Simulation summary

1. Ni2Rh9Pt (P4/mmm): r²SCAN unit-cell volume (Z = 1) 161.8 Å³
2. BaSI (Immm): r²SCAN unit cell volume (Z = 4) 477.7 Å³, volume per atom 39.81 Å³
3. Ti8C5 (R-3m): r²SCAN unit-cell volume (hexagonal axes) 482.0 Å³, number of atoms in the cell 39
4. chalcopyrite MgSiP2: PET-OMAD-S (machine-learned potential) volume of the unit cell 331.4 Å³, number of atoms in the cell 16
5. Ag4ZnIn2 (C2/m): MACE-MPA-0 (machine-learned potential) unit cell volume (14 atoms) 281.2 Å³
6. BaAu2 (I41/amd): r²SCAN conventional cell volume 349.0 Å³, number of formula units Z 4
7. CdHg2Zn3Se6 (P3m1): r²SCAN unit-cell volume 310.7 Å³, number of formula units Z 1
8. CuAl3As2Te2 (P-4m2): r²SCAN volume of the unit cell (Z = 1) 200.3 Å³
9. ScVAl2Sb2 (F222): MACE-MPA-0 (machine-learned potential) unit cell volume (Z = 4) 471.8 Å³
10. RhPt (R-3m): DFT-LDA unit cell volume (hexagonal axes, 6 atoms) 84.36 Å³
11. mohite (Cu2SnS3): GGA-PBEsol volume of the unit cell (24 atoms) 468.7 Å³
12. Sr6Bi2Te3 (C2/m): r2SCAN+rVV10 cell volume V 927.7 Å³, number of atoms in the cell 22
13. Ti2GeN (R-3m): SevenNet-0 (machine-learned potential) unit cell volume (hexagonal axes) 157.6 Å³, number of atoms in the cell 12
14. Be5Sc (P6/mmm): HSE volume of the unit cell (Z = 1) 62.13 Å³, volume per atom 10.36 Å³
15. Zn4As2Se (Cmcm): r²SCAN unit cell volume (28 atoms) 592.8 Å³
16. Ba3Sr2CaPd3Ag3 (C2): r²SCAN unit-cell volume 733.1 Å³, number of formula units Z 2
17. DyFe2Ge2 (I4/mmm): r²SCAN volume of the conventional unit cell (10 atoms) 165.8 Å³
18. Ti3Cu2Al (Pmmn): SevenNet-0 (machine-learned potential) cell volume V (12 atoms) 181.4 Å³
19. Sc5TiRu8In2 (P2/m): GGA-PBEsol volume of the conventional unit cell (Z = 1) 251.3 Å³
20. Sn4HgS5 (R-3m): GGA-PBEsol unit-cell volume (hexagonal axes, Z = 3) 690.3 Å³, volume per atom 23.01 Å³
21. HfTi2C3 (P-3m1): GGA-PBEsol unit cell volume (Z = 1) 64.12 Å³
22. Ge4Si3 (R3m): GGA-PBE unit cell volume (hexagonal axes) 939.7 Å³, number of formula units Z 6
23. PbPdO2 (Imma): GGA-PBE volume of the unit cell 253.0 Å³, number of formula units Z 4, volume per atom 15.81 Å³
24. WMoS2Se2 (P3m1): GFN1-xTB (tight binding) volume of the conventional unit cell (6 atoms) 108.7 Å³
25. Ca2Pd3AgSn4 (P-4m2): r²SCAN unit cell volume 227.9 Å³, number of formula units Z 1, volume per atom 22.79 Å³
26. GeSb (P-3m1): r2SCAN+rVV10 cell volume V 110.9 Å³, number of atoms in the cell 4
27. ZnPbAs2 (R3m): r²SCAN conventional cell volume (hexagonal axes) 318.9 Å³, number of atoms in the cell 12
28. ordered Zr0.4Ti0.6N (C2/m): DFT-LDA cell volume V 202.3 Å³, number of atoms in the cell 20, volume per atom 10.11 Å³
29. Na2CuBN2 (I4/mmm): HSE volume of the conventional unit cell 164.5 Å³, number of atoms in the cell 12
30. ZnTe (P6422): Stillinger-Weber (force field) (remark: doubtful: it relaxed to a cell whose proportions differ from the given one's by over 8%) volume of the conventional unit cell 160.8 Å³, number of formula units Z 3
31. Bi16O25 (I-42m): HSE unit cell volume 1389 Å³, number of formula units Z 2
32. HfNbV2C4 (Pmm2): HSE unit cell volume (Z = 1) 82.00 Å³, volume per atom 10.25 Å³